Calculated properties

[r2SCAN+U] orthorhombic SrMnO₂I in Cmcm: highest spin moment in any atom-centred sphere = 3.24 Bohr magnetons
[r2SCAN] monoclinic Ti₈Ge₂Sb in C2/m: highest spin moment in any atom-centred sphere = 0.79 Bohr magnetons
[r2SCAN] tetragonal GdAg₂Si₂ in I4/mmm: highest spin moment in any atom-centred sphere = 7.10 Bohr magnetons
[r2SCAN] tetragonal YFePdGe₂ in I4̄m2: highest spin moment in any atom-centred sphere = 2.81 Bohr magnetons
[r2SCAN+U] triclinic Ra₂CuMn(P₂O₇)₂ in P1: highest spin moment in any atom-centred sphere = 4.15 Bohr magnetons
[r2SCAN+rVV10] monoclinic TlUOBr₄ in C2/m: highest spin moment in any atom-centred sphere = 0.94 Bohr magnetons
[r2SCAN+rVV10] monoclinic BaMnSe₃ in C2/c: highest spin moment in any atom-centred sphere = 3.17 Bohr magnetons
[r2SCAN+rVV10] Ba14Cu2In4N7 in P2/m: highest spin moment in any atom-centred sphere = 0.40 Bohr magnetons